First-principles data

Holes in ZrGeTeSe3 in Cmc21 was studied in r2SCAN with spin–orbit coupling (remark: The undoped crystal's own electrons and holes change the coefficient by 10 μV/K or more up to 10¹⁸ per cm³ at 600 K and up to 10¹⁹ at 900 K, and the second set's often at heavier doping and lower temperature too. Those values hang on the gap, and on giving electrons and holes the same relaxation time. r2SCAN usually makes a gap too narrow. HSE06 gives these bands a gap of 0.86 eV), where its Seebeck coefficient at 300 K (doping 1e+18 per cm³) equals 419 μV/K, its Seebeck coefficient at 300 K (doping 1e+19 per cm³) equals 228 μV/K, its Seebeck coefficient at 300 K (doping 1e+20 per cm³) equals 78 μV/K and its Seebeck coefficient at 300 K (doping 1e+21 per cm³) equals 16 μV/K.